DFT results

Task: estimate the MACE-MPA-0 (machine-learned potential) result for Al2GaO6Ti [R3, no. 146].
Answer: cell volume (hexagonal axes, 30 atoms) 286.3 Å³ and volume per atom 9.542 Å³

Task: estimate the r²SCAN result for N3Sc4Si [P63/mmc, no. 194].
Answer: cell volume 211.0 Å³ and number of formula units Z 2